r²SCAN+rVV10 predicts that orthorhombic BrF₅ (space group Cmc2₁) has an electron effective mass of 3.20 m_e.